Calculations on LiAg2PuO4 in P2/m with DFT-HSE06 yield a calculated VBM–CBM gap of 2.50 eV.
Calculations on FePd5S in P4/mmm with DFT-HSE06 yield a calculated VBM–CBM gap of 0.00 eV.